* Bi1 Ge1 In1 S4 (I-4m2, tetragonal): PET-OMat-S (machine-learned potential) cell volume V 328.6 Å³, number of formula units Z 2
* O6 Pb1 Sn1 Sr2 (Fm-3m, cubic): DFT (PBEsol) volume of the conventional unit cell 566.5 Å³, number of atoms in the cell 40
* Co1 P1 Te1 (P21/c, monoclinic): MACE-MPA-0 (machine-learned potential) unit-cell volume (Z = 4) 203.0 Å³, volume per atom 16.91 Å³
* changchengite (BiIrS): r2SCAN+rVV10 unit cell volume 233.9 Å³, number of atoms in the cell 12, volume per atom 19.49 Å³
* Co1 Cu1 Fe1 S4 Zn1 (P2, monoclinic): r2SCAN+rVV10 unit cell volume (Z = 10) 1449 Å³, volume per atom 18.11 Å³
* Pd4 Sb3 Sr2 Ti1 (P-4m2, tetragonal): r2SCAN meta-GGA cell volume V (Z = 1) 225.1 Å³, volume per atom 22.51 Å³
* molybdenum disilicide (Cmcm, orthorhombic): vdW-DF2 conventional cell volume 178.2 Å³, number of atoms in the cell 12, volume per atom 14.85 Å³
* silver aluminium telluride (R-3m, rhombohedral): DFT (PBE) unit cell volume (hexagonal axes, Z = 3) 300.7 Å³
* Li2CdF6 (Fm-3m): WC cell volume V (36 atoms) 476.5 Å³
* CoCl2 (I-42d): r2SCAN+rVV10 cell volume V (12 atoms) 283.3 Å³
* Ru3 Sc4 Si1 (P4/mmm, tetragonal): SevenNet-l3i5 (machine-learned potential) unit-cell volume 134.4 Å³, number of atoms in the cell 8
* AgCuAl2Se4 (Amm2): PBEsol+D3(BJ) volume of the unit cell 359.8 Å³, number of atoms in the cell 16